Formula & Space group & System & Functional & Remark & Result \\
\hline
YHfN2 & R-3m & - & LDA & - & shear modulus μ 173 GPa; Young modulus 418 GPa \\
Ca4Sb2S & I-42d & +0.5% (001) biaxial strain & r²SCAN & - & mean atomic volume 29 Å³ per atom \\
VRh2Pt4 & C2/m & - & r²SCAN & - & ⟨V_Bader⟩(V) 9.0 Å^3; ⟨V_Bader⟩(Rh) 14.2 Å^3; ⟨V_Bader⟩(Pt) 16.0 Å^3 \\
Ta4GaC2P & P-6m2 & - & r²SCAN & - & mean atomic volume 14 Å³ per atom \\
NH5FeP3O10 & C2/c & - & r2SCAN+U shifted to the HSE06 gap & - & n (E ∥ a, λ = 589 nm) 1.59; refractive index nb at 589 nm 1.62; refractive index at 589 nm normal to the ab plane 1.65 \\
53.2SnO2–15.6In2O3–31.2ZrO2 glass (mol%) & - & - & r2SCAN+rVV10 & a learned potential made the glass & harmonic heat capacity at 100 K 0.162 J/(g K); harmonic heat capacity at 150 K 0.244 J/(g K); harmonic heat capacity at 200 K 0.308 J/(g K); harmonic heat capacity at 250 K 0.356 J/(g K); harmonic heat capacity at 300 K 0.390 J/(g K); harmonic heat capacity at 400 K 0.434 J/(g K) \\
C6H10HgO2 & P21/c & - & r2SCAN+rVV10 & - & ΔEf -0.3 eV per atom \\
ScTaW2C4 & P63mc & dilute Cu dopant & r²SCAN & - & solution energy of Cu 3.33 eV; enthalpy of solution of Cu at saturation 3.33 eV; ΔV per Cu atom -1.3 Å^3; ΔH_sol(saturation) − ΔH_sol(elemental reference) 0.00 eV \\
NaHg6In & Cmmm & - & r²SCAN & - & mean atomic volume 25 Å³ per atom \\
K2ZnNp3O12 & C2/m & - & HSE & - & calculated Eg 2.8 eV \\
P41212 SiO2(100) on I23 Bi12GeO20(110) & - & - & r2SCAN+rVV10 & - & shortest nearest-neighbour distance across the interface 1.63 Å; potential step due to the interface dipole 2.56 eV \\
Ti6NbRu5 & Immm & - & r²SCAN & - & absorptive part of the interband relative permittivity at 3 eV 24; absorptive part of the interband relative permittivity at 5 eV 14 \\
SrSc2(SeO3)4 & P-1 & interstitial O, in the growth that favours it most & r2SCAN with HSE06 band edges & further charges may be stable & defect formation energy with EF halfway between the VBM and CBM 1.31 eV \\
CoIr2Ge4 & C2/m & - & r²SCAN & - & bulk modulus K 136 GPa \\
hydrogen & Pa-3 & - & r2SCAN+rVV10 & - & Vzz at the H nucleus 3.26 ×10²¹ V/m²; H quadrupolar asymmetry parameter ηQ 0.00; size of the H NMR quadrupolar coupling CQ 0.225 MHz; max. NQR freq. (H) 0.169 MHz \\
ZrMoN & P4/nmm & - & r²SCAN & - & size of the Mo NMR quadrupolar coupling CQ 0.592 MHz; max. NQR freq. (Mo) 0.178 MHz; Vzz at the N nucleus 1.44 ×10²¹ V/m²; N quadrupolar asymmetry parameter ηQ 0.00; size of the N NMR quadrupolar coupling CQ 0.714 MHz; max. NQR freq. (N) 0.535 MHz \\
4H-silicon carbide & - & Be_Si–B_C center & r²SCAN & B_C–Be_Si(+2) can rearrange into a lower defect; B_C–Be_Si(+2) has rearranged away from the named sites; B_C–Be_Si can rearrange into a lower defect & (2+/1−) CTL above the VBM 0.20 eV \\
Sr2Cu2O5 & Pbam & p-type transport & r2SCAN + spin-orbit coupling & The undoped crystal's own electrons and holes change the coefficient by 10 μV/K or more up to 10²¹ per cm³ at 300 K, up to 10²¹ at 600 K and up to 10²¹ at 900 K, and the second set's often at heavier doping and lower temperature too. Those values, of which some even have their sign reversed, hang on the overlap, and on giving electrons and holes the same relaxation time. r2SCAN can close a real gap & Seebeck coefficient α for a doping density of 1e+18/cm³ at 300 K -17 μV/K; Seebeck coefficient α for a doping density of 1e+19/cm³ at 300 K -17 μV/K; Seebeck coefficient α for a doping density of 1e+20/cm³ at 300 K -16 μV/K; Seebeck coefficient α for a doping density of 1e+21/cm³ at 300 K 3 μV/K \\
Y4GaN2S & P-6m2 & - & r²SCAN & metallic, and in good metals electrons carry most of the heat & B/G 1.63; longitudinal acoustic velocity 6.09 km/s; shear-wave speed cs 3.53 km/s; average acoustic velocity 3.92 km/s; TD 439 K; lower limit of lattice thermal conductivity 1.0 W/mK \\
AgZn2GaSe4 & I-42m & - & HSE & - & calculated Eg 1.8 eV \\
Al4GeO8 & C2/m & at T = 600 K & r²SCAN & - & lattice contribution to the thermal conductivity parallel to a 7.5 W/mK; lattice thermal conductivity along [010] 19 W/mK; κ_lat (c axis) 9.0 W/mK \\
La2MgO4 & Cmce & free carriers (electrons) & r2SCAN + spin-orbit coupling & - & peak τ-scaled power factor σS²/τ at 300 K 4.8 ×10¹⁰ W/(m K² s); peak τ-scaled power factor σS²/τ at 600 K 13 ×10¹⁰ W/(m K² s); peak τ-scaled power factor σS²/τ at 900 K 21 ×10¹⁰ W/(m K² s) \\
(001) Rh8Co surface & I4/mmm & 7.5 Å slab & r²SCAN & not the ground state; doubtful & workfunction 5.0 eV \\
Ti2TaGe2 & P4/mbm & - & r²SCAN & - & calculated Eg 0.0 eV \\
Er4NiGa12 & Im-3m & - & r²SCAN & - & bare plasma frequency ωpl 3.34 eV; RMS Fermi velocity 6.43 ×10⁵ m/s; interconnect figure of merit ρλ 30.6 ×10⁻¹⁶ Ω m² \\
Ba2RhNbO6 & P63/mmc & at T = 300 K & r²SCAN & - & frequency at which the normalised accumulated lattice thermal conductivity for 100 nm crystallites reaches 50% 75 1/cm; frequency at which the normalised accumulated lattice thermal conductivity for 100 nm crystallites reaches 90% 278 1/cm \\
Rb2NiO2 & I4/mmm & - & r2SCAN+U & - & T_MFA 8.2 K; paramagnetic Curie temperature θp -22 K; magnon bandwidth W 2.1 meV; spin-wave velocity along the fastest direction 0.54 km/s \\
(10-10) TmCo3B2 surface & P6/mmm & outermost layer TmCo, subsurface B & r²SCAN & - & workfunction 4.1 eV \\
Cu2ZnSiSe4 & I-42m & - & r2SCAN + spin-orbit coupling & The undoped crystal's own electrons and holes change the coefficient by 10 μV/K or more up to 10¹⁸ per cm³ at 900 K, and the second set's often at heavier doping and lower temperature too. Those values hang on the gap, and on giving electrons and holes the same relaxation time. r2SCAN usually makes a gap too narrow. HSE06 gives these bands a gap of 1.50 eV & intrinsic a-axis conductivity per unit relaxation time (σa/τ) at T = 600 K 0.0025 ×10¹⁸ per Ω m s; intrinsic a-axis conductivity per unit relaxation time (σa/τ) at T = 900 K 0.061 ×10¹⁸ per Ω m s; σcc/τ at zero doping and T = 600 K 0.0022 ×10¹⁸ per Ω m s; σcc/τ at zero doping and T = 900 K 0.053 ×10¹⁸ per Ω m s \\
yttrium fluoroselenide & P-6m2 & - & r²SCAN & - & mn* parallel to the (001) plane 0.34 mₑ; electron effective mass me* along the c direction 0.36 mₑ \\
Mg2AgAu4Al & R-3m & - & r²SCAN & - & wavelength of the reflectance dip 700 nm; minimum reflectance of the dip 74 % \\
BaMgZnGe2 & I-4m2 & - & r²SCAN & - & average Bader charge of Ba 1.23 e; average Bader charge of Mg 1.52 e; average Bader charge of Zn 0.02 e; average Bader charge of Ge -1.38 e \\